Computed values

Compound	Space group	Functional	Result
C16H11BrO	P21/c, #14	HSE06+D3	unit-cell volume 1230 Å³; number of atoms in the cell 116
AgYCaGe	F-43m, #216	r²SCAN	unit cell volume (16 atoms) 373.8 Å³; volume per atom 23.36 Å³